Calculations on electron transport in NaCsSe (space group P4/nmm) with r²SCAN + SOC yield a Seebeck coefficient at 600 K (doping 1e+18 per cm³) of -436 μV/K, a Seebeck coefficient at 600 K (doping 1e+19 per cm³) of -248 μV/K and a Seebeck coefficient at 600 K (doping 1e+20 per cm³) of -126 μV/K.

With r²SCAN+rVV10, we obtain for ZrMoSe3Te (space group P3m1) a lowest optical phonon at the zone centre (negative if imaginary) of 19.56 cm⁻¹.

With r²SCAN+rVV10, we obtain for R-3c Ni3C(01-12) on P41212 TeO2(101) a shortest distance across of 1.86 Å and an interface dipole of -0.43 eV.

With HSE12, we obtain for rock-salt PbSe (space group Fm-3m) a calculated band gap of 0.93 eV. Experiment gives it a band gap of 0.27 eV (approximate).

Calculations on the (101̄0) face of Pt₃Te₈ (space group R3̄) with r²SCAN+rVV10 yield a work function of 4.72 eV.

With r²SCAN with HSE06 band edges, we obtain for 6H-SiC(0001̄) covered by V₂C (remark: this method failed its lab check) an electron barrier of 1.20 eV and a hole barrier of 1.71 eV.

Calculations on the (100) face of ordered Cd₀.₅Zn₀.₅Se (space group P4̄m2) (terminated by ZnSe over CdSe, from the bulk band edges) with r²SCAN+rVV10 yield a surface ionization energy of 5.95 eV.

Calculations on the (100) face of AlLa (space group Cmcm) (terminated by La over 2 Al) with r2SCAN meta-GGA yield a tensile surface stress averaged over directions of 1.6 N/m.

Calculations on a neutral Si vacancy in BaSi2O5 (space group Pnma) (Si-rich) with r2SCAN meta-GGA yield a change of net moment of 0.0 μB.

Calculations on YHfPd4Al2 (space group P-6m2) with r2SCAN meta-GGA yield a mean Bader basin volume (Y) of 15.0 Å³, a mean Bader basin volume (Hf) of 14.1 Å³, a mean Bader basin volume (Pd) of 23.7 Å³ and a mean Bader basin volume (Al) of 9.2 Å³.

With r2SCAN meta-GGA, we obtain for Ti₂ScB₂N₂ (space group P6₃/mmc) a bulk modulus of 255 GPa.

Calculations on SnZnNa₂STe₃ (space group Cm) (keeping the Ag₂ZnSnSTe₃ lattice) with DFT (PBEsol) yield a lowest optical phonon at the zone centre (negative if imaginary) of 11.49 cm⁻¹.

Calculations on IrTaSi (space group F4̄3m) with r2SCAN meta-GGA yield an energy above hull of 45 meV/atom, a cohesive energy of 7.42 eV/atom, a density of 12.86 g/cm³ and a formation energy with spin-orbit coupling of -0.842 eV/atom.

Calculations on a-Si–As–Se (11.5 at.% Si, 47 at.% As and 41.5 at.% Se) with a learned potential yield a density of 3.889 g/cm³, a number density of 32.88 atoms/nm³ and a mean coordination of 2.704.

Calculations on the point defect Gd_Ca in WCaO₄ (space group I4₁/a) with r²SCAN with HSE06 band edges (remark: further charges may be stable) yield a zero phonon line (hole capture at charge 0) of 4.44 eV, a relaxation energy (hole capture at charge 0) of 0.96 eV, a mean phonon energy (hole capture at charge 0) of 84 meV, a lower bound on the Huang Rhys factor (hole capture at charge 0) of 11.4, a classical barrier to nonradiative capture (hole capture at charge 0) of 3.16 eV and an emission peak if radiative (hole capture at charge 0) of 3.48 eV.

With PET-OMAD-S (machine-learned potential), we obtain for BaCu4As2 (space group Cmmm) a lowest optical phonon at the zone centre (negative if imaginary) of 27.90 cm⁻¹.

With r2SCAN meta-GGA, we obtain for Sn₂Al₂Ti₆N₃ (space group R3̄m) a formation energy of -1.09 eV/atom.

With r2SCAN meta-GGA, we obtain for InTi₆Sb (space group Pm3̄) a mean Bader charge (Ti) of 0.58 e, a mean Bader charge (In) of -1.64 e and a mean Bader charge (Sb) of -1.83 e.

Calculations on In₃Ta₄Y₂C₃ (space group C2/c) with r2SCAN meta-GGA yield a nearest neighbours (Ta–C) of 2.15 Å, a nearest neighbours (Y–C) of 2.51 Å and a nearest neighbours (In–In) of 2.92 Å.

Calculations on SrCuAl3 (space group I4mm) with r2SCAN meta-GGA yield a states at the Fermi level per eV per atom of its element (Sr 4d) of 0.41, a states at the Fermi level per eV per atom of its element (Cu 3d) of 0.079 and a states at the Fermi level per eV per atom of its element (Al 3p) of 0.32.

Calculations on Bi₂Mg₂NaK (space group P4mm) with LAK yield a volume of 32.5 Å³/atom.

With r²SCAN + SOC, we obtain for Ni₁₄CrSi (space group P4/mmm) a spin magnetisation of 0.33 T.

With MN15, we obtain for HfSc₂MgO₆ (space group R3) a calculated band gap of 8.19 eV.

Calculations on SnCo₂Sc₂ (space group Immm) with r²SCAN + SOC yield an orbital moments (spins along b, Co) of 0.065 μB.

With G₀W₀@r²SCAN, we obtain for GaGe2 (space group I41/amd) a lifetime of electrons at 2 eV by G0W0 of 10.7 fs, an inelastic mean free path of electrons at 2 eV by G0W0 of 6.6 nm, an inelastic mean free path of electrons at 5 eV by G0W0 of 2.3 nm, a lifetime of holes at 2 eV by G0W0 of 3.1 fs and an inelastic mean free path of holes at 2 eV by G0W0 of 1.9 nm.

With r2SCAN meta-GGA, we obtain for Ni₂CaGeN (space group Cmcm) a plasma frequency of 3.23 eV, a rms Fermi velocity of 3.45 ×10⁵ m/s, a resistivity times mean free path of 17.8 ×10⁻¹⁶ Ω m², a lowest plasma frequency of 2.90 eV, a highest plasma frequency of 3.46 eV and a resistivity times mean free path along best axis of 15.9 ×10⁻¹⁶ Ω m².

Calculations on AuPd₄Mg₂Sb (space group R3̄m) with r2SCAN meta-GGA yield a states at Fermi level with spin-orbit coupling of 0.36 per eV per atom.

Calculations on Zn₄CuPt₂ (space group P2₁/c) with r2SCAN meta-GGA yield an electrons per atom (filled shells, Pt 5d) of 9.4, a band centre from the Fermi level (filled shells, Pt 5d) of -3.50 eV, an electrons per atom (filled shells, Cu 3d) of 9.8, a band centre from the Fermi level (filled shells, Cu 3d) of -3.11 eV, an electrons per atom (filled shells, Zn 3d) of 10 and a band centre from the Fermi level (filled shells, Zn 3d) of -7.38 eV.

With r2SCAN meta-GGA, we obtain for AlPdZr (space group P6̄2m) a quadrupole coupling size (Al) of 2.88 MHz and a highest NQR line (Al) of 0.801 MHz.

With r²SCAN+rVV10, we obtain for VCuBaTe₃ (space group Cmcm) a volume of 27.5 Å³/atom.

With r2SCAN meta-GGA, we obtain for SnNi₄As₃ (space group P6̄m2) a bulk modulus of 142 GPa.

Calculations on NiMn₆Fe₂Sc₃ (space group R3̄m) with PET-OMat-S (machine-learned potential) yield a bulk modulus of 109 GPa.